Task: estimate the r2SCAN result for Pd5 Si1 Sn1 in P4/mmm.
Answer: cell volume (7 atoms) 109.5 Å³ and volume per atom 15.65 Å³